We ran r2SCAN+rVV10 on K3YNp2S6 (C2/m) and found that its conduction-band effective mass along b is 0.34 m_e, its me* along a is 0.34 m_e and its me* (⊥ ab) is 0.76 m_e.

We ran r2SCAN on CaPd7Au4 (P-1) and found that its density of states at the Fermi energy is 0.37 per eV per atom.